With r2SCAN+rVV10, we obtain for cubic MgAl$_{2}$O$_{4}$(100)/cubic CoAl$_{2}$O$_{4}$(100), coincidence cell 2 a shortest distance across of 1.91 Å. Calculations on PdPbBr$_{6}$ [C2/c] with r2SCAN+rVV10 yield a volume of 29 Å³ per atom. Calculations on the Ti$_\text{Al}$-C$_\text{Al}$ associate in corundum (Al$_{2}$O$_{3}$) with PBE0 (remark: C_Al–Ti_Al(0) has rearranged away from the named sites; C_Al–Ti_Al(-1) has rearranged away from the named sites) yield a transition level above valence band (0/-1) of 5.47 eV. Calculations on SnScF$_{7}$ [P2$_{1}$] with DFT-r2SCAN yield a powder d of 0.08 pm/V, a largest d with pump and harmonic polarised alike of 0.13 pm/V and a Miller ratio of 0.032 pm/V.